| Crystal | Symmetry | Case | Theory | Remark | Result |
|---|---|---|---|---|---|
| K2SrCdNiS4 | Cm | - | BEEF-vdW | - | density of states within about 0.4 eV of the Fermi level 0.348 states/eV per atom; spin polarisation near the Fermi level -66.50 %; largest spin moment on one atom 1.197 μB |
| cubic zirconium mononitride | - | - | DFT (r2SCAN) | - | density of states within about 0.4 eV of the Fermi level 0.314 states/eV per atom |
| Ag₂Cu₃ | P4₂/m, tetragonal | neutral antisite Ag on the Cu sublattice (AgCu) (next to 6 Ag and 6 Cu), 30-atom supercell | vdW-DF2 | - | density of states within about 0.4 eV of the Fermi level 0.267 states/eV per atom |
| Ta3Co3Rh2 | Amm2 | - | HISS | - | density of states within about 0.4 eV of the Fermi level 0.327 states/eV per atom; highest zone-centre vibration of the computed cell 276.2 cm⁻¹ |
| W₈Cr | I4/mmm, tetragonal | - | BEEF-vdW | - | density of states within about 0.4 eV of the Fermi level 0.555 states/eV per atom |
| Pd₇SnP₂Te₂ | I4/mmm, tetragonal | As-for-Te substitution (AsTe), 1 in every 4 substituted | DFT (r2SCAN) | doubtful: the average over energy may be far from the value at the Fermi level itself, and can even change the other way | density of states within about 0.4 eV of the Fermi level 0.370 states/eV per atom |
| Y3AgZn2 | P4/mmm | - | r2SCAN+SOC | - | density of states within about 0.4 eV of the Fermi level 0.742 states/eV per atom |
| Ta₂CrB₂ | P4/mbm, tetragonal | - | hybrid DFT (HSE06) | - | density of states within about 0.4 eV of the Fermi level 0.190 states/eV per atom |
| Sc₂Zn₃In₃ | Pmmm, orthorhombic | Nb-for-Sc substitution (NbSc), dopant: Nb, 25% | HSEsol | - | density of states within about 0.4 eV of the Fermi level 0.281 states/eV per atom |
| Si₄C | C2/m, monoclinic | - | SCAN | - | density of states within about 0.4 eV of the Fermi level 0.113 states/eV per atom |
| RuCu3Al8 | Pm-3m | Pd substituting for Cu, 1 in 6 | r2SCAN+SOC | - | density of states within about 0.4 eV of the Fermi level 0.400 states/eV per atom |
| RuNi₂Al₂Ge | I4/mmm, tetragonal | - | SOGGA | - | density of states within about 0.4 eV of the Fermi level 0.445 states/eV per atom |